Ti2VCoZnSi in P4/nmm | DFT-r2SCAN (remark: the magnetic order is undecided) | net moment 0.00 μB/formula unit
AgNbSe2 in P-6m2 | r2SCAN+rVV10 | net moment 0.00 μB/formula unit
TaMn2C2 in R-3m | DFT-r2SCAN | net moment 4.86 μB/formula unit
Ga6B in R-3m | DFT-r2SCAN | net moment 0.00 μB/formula unit
MnMoN2 in Pbcm | DFT-r2SCAN | net moment 0.00 μB/formula unit
Li3In2 in R-3m | DFT-PBE | net moment 0.00 μB/formula unit
HfTi2Os in Fm-3m | DFT-r2SCAN | net moment 2.4 μB/formula unit
RaZnAm2O5 in I4/mcm | DFT-r2SCAN | net moment 12.00 μB/formula unit
V12FeGe3 in Pmmm | DFT-r2SCAN | net moment 0.71 μB/formula unit
CaCrF5 in C2/c | r2SCAN+U | net moment 0.00 μB/formula unit
Na4SrLa3Ta2V6O24 in R32 | DFT-r2SCAN (remark: the magnetic order is undecided) | net moment 7.00 μB/formula unit
Hf4Fe4Cu2Rh2AlIn3 in Fmm2 | DFT-HSE06 (remark: another spin order may be lower) | net moment 5.29 μB/formula unit